Simulation summary

| compound | space group | method | 450 nm reflectance [%] | 550 nm reflectance [%] | 633 nm reflectance [%] | 650 nm reflectance [%] |
|---|---|---|---|---|---|---|
| NiPS | P2<sub>1</sub>/c, #14 | DFT (r2SCAN) | 44 | 46 | 49 | 48 |
| BaCaAuSi<sub>3</sub> | Fmmm, #69 | DFT (r2SCAN) | 43 | 44 | 40 | 40 |